crystal & symmetry & functional & result \\
\hline
Rb2KEuI6 & C2/m & r²SCAN+rVV10 & magnitude of the Eu spin magnetic moment with spin-orbit coupling 6.43 Bohr magnetons; total spin moment (SOC included) 6.06 μB per formula unit \\
monoclinic NiPt$_8$Cu$_2$ & C2/m, No. 12 & r2SCAN meta-GGA & magnitude of the Ni spin magnetic moment with spin-orbit coupling 1.06 Bohr magnetons; total spin moment (SOC included) 1.62 μB per formula unit \\
cubic double perovskite Ba$_2$MgOsO$_6$ & - & r2SCAN meta-GGA & magnitude of the Os spin magnetic moment with spin-orbit coupling 0.85 Bohr magnetons; total spin moment (SOC included) 1.92 μB per formula unit \\
trigonal Ba$_3$CoSb$_2$O$_9$ & P-3m1, No. 164 & r²SCAN+U & magnitude of the Co spin magnetic moment with spin-orbit coupling 2.63 Bohr magnetons \\
KAm(NH2)4 & C2/c & r2SCAN meta-GGA & magnitude of the Am spin magnetic moment with spin-orbit coupling 5.35 Bohr magnetons; total spin moment (SOC included) 5.85 μB per formula unit \\
trigonal MgCoTeO$_6$ & P312, No. 149 & r²SCAN+U & magnitude of the Co spin magnetic moment with spin-orbit coupling 0.94 Bohr magnetons \\
orthorhombic FeTa$_4$Te$_4$ & Pbam, No. 55 & r²SCAN+rVV10 & magnitude of the Fe spin magnetic moment with spin-orbit coupling 1.41 Bohr magnetons \\
hexagonal CeIr$_5$ & P6/mmm, No. 191 & r2SCAN meta-GGA & magnitude of the Ce spin magnetic moment with spin-orbit coupling 0.20 Bohr magnetons; total spin moment (SOC included) 0.21 μB per formula unit \\